## B20 manganese monogermanide (MnGe)
r2SCAN results
phonon contribution to the entropy (T = 50 K): 5.6 J/(mol K)
phonon contribution to the entropy (T = 100 K): 21.0 J/(mol K)
phonon contribution to the entropy (T = 200 K): 47.8 J/(mol K)
phonon contribution to the entropy (T = 298 K): 66.0 J/(mol K)
phonon contribution to the entropy (T = 600 K): 99.8 J/(mol K)
phonon contribution to the entropy (T = 1000 K): 125.0 J/(mol K)